Simulation summary

Calculations on HgPdSe₂ in C2/m with r²SCAN+rVV10 yield a mean Bader charge (Hg) of 0.36 e, a mean Bader charge (Pd) of 0.20 e and a mean Bader charge (Se) of -0.28 e.
With rVV10, we obtain for an ultrathin sheet of scandium oxychloride in Pmmn (2 layers) a cleavage energy of 0.26 J/m².
With r²SCAN with HSE06 band edges, we obtain for Dy on Cd's site in MgCdSi2P4 in I-4 (in the growth that favours it most) a formation energy with Fermi level at valence band top (charge +1) of 0.35 eV, a formation energy with Fermi level at valence band top (charge 0) of 2.35 eV and a formation energy with Fermi level at valence band top (charge -1) of 4.79 eV.
Calculations on AuGa₄Pt₃Y₂ in P-4m2 with r2SCAN yield an interband ε2 (0.5 eV) of 95, an interband ε2 (0.75 eV) of 56, an interband ε2 (1 eV) of 38, an interband ε2 (1.25 eV) of 26, an interband ε2 (1.5 eV) of 20 and an interband ε2 (2 eV) of 11.
With r²SCAN+rVV10, we obtain for BiCs₃Sc₂Te₆ in C2/m an energy of formation of -1.23 eV per atom.
With HSE06, we obtain for hydrogen at an interstitial site in AsOYZn in P4/nmm a transition level above valence band (+1/-1) of 0.56 eV and a transition level below conduction band (+1/-1) of 1.23 eV.
With r²SCAN+U, we obtain for SrMnIrO6 in P312 a shear modulus of 47.2 GPa, a Young's modulus of 124 GPa, a Poisson ratio of 0.31, a density of 5.96 g/cm³, a hydrostatic bulk modulus of 100 GPa and a universal anisotropy index of 0.90.
With r2SCAN, we obtain for Mg2IrSi in P63/mmc a reflectance (450 nm) of 51 %, a reflectance (550 nm) of 49 %, a reflectance (633 nm) of 48 % and a reflectance (650 nm) of 47 %.
Calculations on Cl₃Cs₄F in Cmmm with HSE06 yield a computed band gap of 6.14 eV.
Calculations on AuPb₂Sr in Cmcm with PBEsol yield a density of states within about 0.4 eV of the Fermi level of 0.423 states/eV per atom.
With r2SCAN, we obtain for In₂PdPtSr in P4/nmm a colour CIELAB (L*) of 84, a colour CIELAB (a*) of -4, a colour CIELAB (b*) of 13 and a colour CIELAB (C*) of 14.
With PBEsol, we obtain for CuRhZr₄ in Cmmm a lowest optical phonon at the zone centre (negative if imaginary) of 74.65 cm⁻¹.
With r²SCAN+rVV10, we obtain for Ag₂SSe₂Sn in Cmc2₁ a shear modulus of 11 GPa and a Young's modulus of 31 GPa.
With r2SCAN, we obtain for Y4GaSi3 in Pmm2 a plasma frequency of 3.29 eV, a rms Fermi velocity of 4.34 ×10⁵ m/s, a resistivity times mean free path of 21.0 ×10⁻¹⁶ Ω m², a lowest plasma frequency of 1.74 eV, a highest plasma frequency of 4.88 eV and a resistivity times mean free path along best axis of 9.62 ×10⁻¹⁶ Ω m².
With r²SCAN with HSE06 band edges, we obtain for a titanium substitutional on tantalum in InO₆Sr₂Ta in C2/m (in the growth that favours it most) (remark: further charges may be stable) a formation energy with Fermi level at valence band top (charge 0) of 1.46 eV, a formation energy with Fermi level at valence band top (charge -1) of 2.62 eV and a formation energy with Fermi level at valence band top (charge -2) of 8.04 eV.
With r²SCAN+U, we obtain for CrMgO₆Si₂ in P2₁/c a net moment of 0.00 μB per atom.
With r²SCAN+rVV10 with HSE06 band edges, we obtain for a lithium substitutional on cadmium in Ag₂CdSe₂SiTe₂ in C2 (in the growth that favours it most) a formation energy with Fermi level in mid gap of 0.12 eV.
Calculations on holes in CuHoPb in P6₃mc with HSE06 yield a Seebeck coefficient at 300 K (doping 1e+18 per cm³) of -10 μV/K, a Seebeck coefficient at 300 K (doping 1e+19 per cm³) of -10 μV/K, a Seebeck coefficient at 300 K (doping 1e+20 per cm³) of -10 μV/K and a Seebeck coefficient at 300 K (doping 1e+21 per cm³) of 2 μV/K.
With r2SCAN, we obtain for SrAu9Zn2 in I41/amd a reflectance (450 nm) of 51 %, a reflectance (550 nm) of 79 %, a reflectance (633 nm) of 84 % and a reflectance (650 nm) of 84 %.
With r2SCAN, we obtain for ClCuO₂Pb in Cmcm a hole mass (along a) of 0.55 m_e, a hole mass (along c) of 2.4 m_e and a hole mass (along b) of 20 m_e.
Calculations on La₂Pt₉Sr in R-3m with r2SCAN yield a shear modulus of 54.0 GPa, a Young's modulus of 146 GPa, a Poisson ratio of 0.35, a density of 15.2 g/cm³, a hydrostatic bulk modulus of 163 GPa and a universal anisotropy index of 0.40.
With EAM (force field), we obtain for Al₂CoNi₅ in I4/mmm a volume of 12.2 Å³ per atom.
With r²SCAN+rVV10, we obtain for In3Bi in I4/mmm a width of hyperbolic range of 0.00 eV and a mean interband ε2 from 800 to 2500 nm of 62.
Calculations on the YIr₂(111) (Fd-3m)/Ti₅Al₂C₃(0001) (R-3m) interface with r²SCAN+rVV10 yield a work of separation of 4.11 J/m², a shortest distance across of 2.60 Å and a contact potential of -1.30 eV.
With r2SCAN, we obtain for Ag₃Au₄Mn in I4/mmm a net moment of 0.56 μB per atom.
With r²SCAN+rVV10, we obtain for Hg4TeSe2S in I-42m a Poisson ratio of 0.38 and a density of 7.90 g/cm³.
With HSE06, we obtain for MgZn3Se3Te in Imm2 a computed smallest direct gap of 1.904 eV.
With r2SCAN, we obtain for AsCa₂Pd₄Sb₃ in P-4m2 an interband ε2 (0.5 eV) of 85, an interband ε2 (0.75 eV) of 51, an interband ε2 (1 eV) of 35, an interband ε2 (1.25 eV) of 27, an interband ε2 (1.5 eV) of 16 and an interband ε2 (2 eV) of 7.7.
Calculations on InNSc₂Zr in P4/mmm with r2SCAN yield a quadrupole coupling size (Zr) of 74.3 MHz, a highest NQR line (Zr) of 22.3 MHz, a field gradient Vzz (In) of 1.32 ×10²¹ V/m², a field gradient's asymmetry (In) of 0.00, a quadrupole coupling size (In) of 24.6 MHz and a highest NQR line (In) of 4.10 MHz.
Calculations on Ba2Te3O8 in C2/c with r²SCAN and r²SCAN+rVV10 yield a static permittivity of 6.7.
Calculations on MgNa₂NpS₄ in P2/m with HSE06 yield a computed band gap of 2.70 eV.
Calculations on INbO₂ in Ama2 with r²SCAN+rVV10 yield an energy of formation of -2.18 eV per atom.